Computed values

BiTa3O9 (Pnma), (100) surface / DFT-r2SCAN / surface energy σ 0.98 J m⁻²
Mo1.25Ta3.75Si3 (I4/mcm), random substitutional alloy / DFT-r2SCAN / mixing energy per atom (ΔE_mix) -7.4 meV per atom / enthalpic interaction parameter -0.063 eV per shared site / density ρ 11.91 g/cm^3 / relative volume deviation from Vegard's law 0.0 %
AlB4N5 (R3m), +1% isotropic strain within the (0001) plane / GFN1-xTB (tight binding) / computed direct gap Eg,dir 1.306 eV
Ru4Zn2SnGe (P4/mmm) / r²SCAN+rVV10 / density ρ 10.77 g/cm^3 / energy relative to competing phases 56 meV per atom / atomization energy per atom 4.83 eV/atom / DOS(EF) 0.79 per eV per atom
K3Ta(O2)4 (I-42m) / DFT-r2SCAN / linear pressure coefficient of Eg 55.6 meV/GPa / computed V(dE_g/dV) -2.04 eV / computed volume deformation potential of the minimum direct band gap -2.36 eV / bulk modulus B 36.7 GPa
MgCrPt6 (P4/mmm) / DFT-r2SCAN / ρ × λ (worst axis) 14.0 ×10⁻¹⁶ Ω m²
PbB2O3F2 (P31m), n-type carriers / HSE06 with spin–orbit coupling / highest power factor normalised by the relaxation time at 300 K 15 ×10¹⁰ W/(m K² s) / highest power factor normalised by the relaxation time at 600 K 28 ×10¹⁰ W/(m K² s) / highest power factor normalised by the relaxation time at 900 K 30 ×10¹⁰ W/(m K² s)
SrHfPt (P4/nmm) / DFT-HSE06 (remark: without LO-TO splitting) / highest Γ-point phonon frequency 161 cm⁻¹